DFT results

We ran r2SCAN+rVV10 on TlSbP2S6 (P21) and found that its cell volume V is 484.8 Å³ and its number of formula units Z is 2. We ran r²SCAN on In2Ti2O7 (C2/m) and found that its cell volume V is 301.2 Å³ and its number of formula units Z is 2.